Calculated properties

Task: estimate the r2SCAN+rVV10 result for monoclinic In₂BaP₂ in P2₁/m.
Answer: elastic modulus c44 21.0 GPa, elastic modulus c55 24.7 GPa, elastic modulus c66 49.4 GPa, elastic modulus c15 -9.0 GPa, elastic modulus c25 -2.5 GPa and elastic modulus c35 -14.1 GPa